DFT results

Fe5Na3O9 (space group C2/c, No. 15) / r2SCAN+U / magnetic moment: 0.00 μB/formula unit
CrO4Tb (space group Cmc21, No. 36) / r2SCAN+U (remark: 4f moments left out) / total magnetic moment: 1.00 μB per formula unit
AgCo2Zr (space group P3, No. 143) / r²SCAN (remark: the magnetic order is undecided) / net magnetic moment: 0.98 μB/formula unit
La4Ir2Te (space group R-3m) / r2SCAN+D4 / total magnetic moment: 0.00 μB/formula unit
YMg3Ni (space group Cmcm) / r2SCAN+rVV10 / net moment: 0.00 μB/formula unit
K3O4P (space group Pmmn, No. 59) / r²SCAN / magnetic moment: 0.00 μB per formula unit
EuGe6Pt2Sr (space group Amm2, No. 38) / MS-PBEl (remark: another spin order may be lower) / total magnetic moment: 6.83 μB/formula unit
N2PbTh2 (space group I4/mmm, No. 139) / r²SCAN / magnetic moment per formula unit: 0.00 μB
GdNaPb14Te24 (space group P1, No. 1) / r2SCAN+rVV10 (remark: the magnetic order is undecided) / total spin moment per formula unit: 7.00 μB
F6HfZn (space group P21/c, No. 14) / r²SCAN / net moment per formula unit: 0.00 μB
Hf2NiTe4 (space group Pm, No. 6) / r2SCAN+rVV10 / net moment per formula unit: 0.00 μB
InCrF6 (space group C2/m) / r2SCAN+U+rVV10 / total magnetization per formula unit: 3.00 μ_B